Crystal; Symmetry; System; Method; Remark; Result
EuZrS3; Pnma; -; r2SCAN; -; "V_zz(Eu) -4.08 ×10²¹ V/m²; europium electric field gradient (EFG) asymmetry parameter 0.31; magnitude of the Eu quadrupole coupling constant 89.1 MHz; highest Eu NQR frequency 26.2 MHz; V_zz(Zr) -4.07 ×10²¹ V/m²; zirconium electric field gradient (EFG) asymmetry parameter 0.63"
Sr2MgNpS5; Cmc21; -; r2SCAN; -; "m_h* along a 3.9 m_0; m_h* (∥ b) 11 m_0; effective hole mass along the crystallographic c axis 15 m_0"
LaMg2Bi2; P-3m1; (11-21) surface; PBEsol; -; work function φ 3.71 eV
TlMgMnBr5; C2/c; -; r2SCAN+U+rVV10; -; magnitude of the Mn spin magnetic moment with spin-orbit coupling 4.42 μB
BaSr3Sn2; Pmc21; electrons; r2SCAN + spin-orbit coupling; The undoped crystal's own electrons and holes change the coefficient by 10 μV/K or more up to 10¹⁸ per cm³ at 600 K and up to 10¹⁹ at 900 K, and the second set's often at heavier doping and lower temperature too. Those values hang on the gap, and on giving electrons and holes the same relaxation time. r2SCAN usually makes a gap too narrow; "Seebeck coefficient at 600 K and a carrier concentration of 1e+18 cm⁻³ -354 uV/K; Seebeck coefficient at 600 K and a carrier concentration of 1e+19 cm⁻³ -246 uV/K; Seebeck coefficient at 600 K and a carrier concentration of 1e+20 cm⁻³ -116 uV/K; Seebeck coefficient at 600 K and a carrier concentration of 1e+21 cm⁻³ -66 uV/K"
C22H16N2O; P1; -; HSE06; -; calculated VBM–CBM gap 3.48 eV
cubic scandium antimonide (100)/orthorhombic ruthenium diantimonide (101); -; -; r2SCAN+rVV10; this method failed a lab check: work of separation; interfacial work of separation 1.36 J m-2
K2SrThSe4; P2/m; -; r2SCAN+rVV10; -; "energy above hull (E_hull) 10 meV per atom; cohesive energy of the solid 4.59 eV per atom; mass density 4.69 g/cc; SOC-corrected formation energy -1.975 eV per atom"
YNiIr2Si2; Imma; -; r2SCAN; metallic, and in good metals electrons carry most of the heat; "B/G 1.94; speed of sound (longitudinal) 5.60 km/s; transverse speed of sound 3.09 km/s; average acoustic velocity 3.45 km/s; Debye temperature 415 K; minimum lattice thermal conductivity κ_min 1.1 W m-1 K-1"
TlV2Cl8; P-1; -; r2SCAN; the magnetic order is undecided; net spin moment 0.27 μB/atom
MgSn2; Fddd; -; r2SCAN; -; "reflectance at 450 nm 83 %; reflectance at 550 nm 81 %; reflectance at 633 nm 80 %; reflectance at 650 nm 79 %"
a-Si36.36O45.45N18.18; -; native oxygen interstitial, mean of the individual site values; r2SCAN; "the same calculation in HSE06 failed its lab check in oxides; a learned potential made the glass"; "(+/0) defect level above the top of the valence band -0.02 eV; acceptor ionization energy (0/-) 1.98 eV; (-/2-) defect level above the top of the valence band 1.76 eV; (0/2-) defect level above the top of the valence band 1.87 eV"
La3PdSi3; Imm2; -; r2SCAN; -; incompressibility 73 GPa
(111) C54 TiSi2 surface; Fddd; -; r2SCAN; -; surface energy σ 1.62 J m-2
Sc2HfZrN4; P2/m; -; r2SCAN; -; "imaginary part of the interband dielectric function at 0.5 eV 1.6; imaginary part of the interband dielectric function at 0.75 eV 1.9; imaginary part of the interband dielectric function at 1 eV 1.8; imaginary part of the interband dielectric function at 1.25 eV 1.2; imaginary part of the interband dielectric function at 1.5 eV 0.82; imaginary part of the interband dielectric function at 2 eV 0.37"
Ta2CrFe; Fm-3m; biaxial ε_∥ = +2%, (001) plane; PBEsol; -; lowest zone-center optical phonon frequency (negative if imaginary) 156.0 cm^-1
Sc3InS; Pnma; -; r2SCAN; -; "average Bader volume per Sc atom 14.0 Å3; average Bader volume per In atom 39.6 Å3; average Bader volume per S atom 24.9 Å3"
Cu2ZnSiTe2S2; C2; -; AMSET without the carriers' screening of phonons (r2SCAN's bands fitted to HSE06's, with spin-orbit coupling); -; "POP share of the total electron scattering rate at 300 K (pure crystal) 91 %; thermoelectric power factor (PF) anisotropy ratio, best/worst axis, with electron doping optimised for the best axis (AMSET, T = 300 K) 1.1; peak n-type thermoelectric power factor S²σ at 300 K along the most favorable axis, from AMSET 12.1 μW/(cm K²); σ (AMSET, n_e = 10¹⁹ cm⁻³, T = 300 K) 302 S/cm; AMSET-calculated mobility at 300 K for an electron concentration of 10¹⁹ cm⁻³ 189 cm²/(V s)"
ScGa2N3; Imm2; -; r2SCAN; -; "mass density 5.23 g/cc; energy relative to the most stable decomposition products 368 meV per atom; cohesive energy of the solid 4.81 eV per atom"
LaIr2SnP; P4/nmm; -; r2SCAN; -; "minimum iridium–phosphorus bond distance d_min 2.27 Å; minimum iridium–tin bond distance d_min 2.79 Å; minimum lanthanum–iridium bond distance d_min 3.13 Å"
tetragonal diplatinum silicide (101)/tetragonal titanium trialuminide (101); -; -; r2SCAN+rVV10; -; "interfacial work of separation 3.65 J m-2; closest atomic contact across the interface 2.38 Å; ΔΦ (Pt2Si relative to TiAl3) 0.51 eV"
Sr2Ca2Bi2S; I4/mmm; -; r2SCAN+rVV10 shifted to the HSE06 gap; -; "n_⊥c (λ = 589 nm) 3.76; refractive index n in the crystallographic c direction at λ = 589 nm 3.83"
MgBeMn2Te4; Cm; uniaxial strain ε = +3% along [010]; PBEsol; -; mean atomic volume 28.4 Å³ per atom
Zr3PtAl2N; Fd-3m; -; PBEsol; -; incompressibility 179 GPa
Ti6CuZn; P4/mmm; neutral titanium-on-copper antisite defect, relative to the pure elements, supercell of 32 atoms; HSE06; doubtful: it includes the strain energy of another functional's geometry; energy of formation -0.04 eV
β-MgC2O4·2H2O; Fddd; -; r2SCAN+rVV10; -; "magnitude of the H quadrupole coupling constant 0.242 MHz; highest H NQR frequency 0.189 MHz; V_zz(C) 3.66 ×10²¹ V/m²; carbon electric field gradient (EFG) asymmetry parameter 0.26"
K3GeO3(NH2); P-1; -; r2SCAN shifted to the HSE06 gap; -; "optical absorption edge at 1 μm⁻¹ (direct transitions only) 5.38 eV; calculated absorption onset energy minus bandgap 0.37 eV; optical absorption edge at 10 μm⁻¹ (direct transitions only) 5.97 eV; direct absorption coefficient at 589 nm 0.00 per μm; theoretical maximum power conversion efficiency of a 0.5 μm thick solar cell from direct absorption 0.0 %"
amorphous 71SiO2–14.8B2O3–14.2Al2O3 (mol%); -; -; r2SCAN+rVV10; "a learned potential made the glass; the cells have voids"; ρ 2.20 g/cc
YCoCuGe2; I-4m2; -; r2SCAN; -; "11 component of the elastic stiffness tensor in Voigt notation 193 GPa; 12 component of the elastic stiffness tensor in Voigt notation 56.0 GPa; 13 component of the elastic stiffness tensor in Voigt notation 82.5 GPa; 33 component of the elastic stiffness tensor in Voigt notation 203 GPa; 44 component of the elastic stiffness tensor in Voigt notation 78.1 GPa; 66 component of the elastic stiffness tensor in Voigt notation 67.1 GPa"
Y4Ir13Si9; Pmmn; -; r2SCAN; metallic, and in good metals electrons carry most of the heat; "B/G 2.32; speed of sound (longitudinal) 5.28 km/s; transverse speed of sound 2.76 km/s; average acoustic velocity 3.09 km/s; Debye temperature 368 K; minimum lattice thermal conductivity κ_min 0.96 W m-1 K-1"
BaMnP2O7; P-1; neutral phosphorus-on-manganese antisite defect, 44-atom host supercell; r2SCAN; -; "total spin magnetic moment of the cell 16 μB; maximum local spin moment 4.373 μB"
Hf2GaN; P63/mmc; -; r2SCAN; -; formation energy per atom -1.22 eV per atom